First-principles data

compound  symmetry  theory  remark  magnetic moment per formula unit [μB]
Li3RaHg2  P6/mmm  r2SCAN  -  0.00
SrMgSi  Pnma  PBE  -  0.00
Lu3Mn2CoSn6  Cmmm  PBE  another spin order may be lower  5.80
AuVTe4  P21/c  r2SCAN+rVV10  -  2.16
Y2PaC2H3  R-3m  r2SCAN  -  0.00
ZnSnSbAs  Cc  r2SCAN+rVV10  -  0.00
Cu3MnSeS3  R3m  r2SCAN+rVV10  -  0.00
Pd7AgAu4  P-1  r2SCAN  -  0.39
Ca3CuON2  P4/mmm  vdW-DF-cx  -  0.00
Hf4Sn2N3  R-3m  r2SCAN  -  0.00
Rb3Sc2TiSe6  C2/m  r2SCAN+rVV10  -  1.00
SrRuO3  I4/mcm  PW91  -  1.93
high-temperature tetragonal NbO(PO4)  -  r2SCAN  -  0.00
MnFePtNi  Pmmm  AM05  another spin order may be lower  5.63
Hf2GaSnB2  Imm2  r2SCAN  -  0.00
LaCdAsSe  P3m1  r2SCAN+rVV10  -  0.00